Calculated properties

Formula  Space group  Case  Theory  Magnetic ions' share of the states at the poorer edge of the gap by DMFT, taken as 0 if there is no gap or a wide band sets it [%]
Au2 Ni1 Pd2  C2/m  double counting: fixed, bands: r2scan, kelvin: 600  r2SCAN+DMFT at 600 K with a fixed double counting  0.00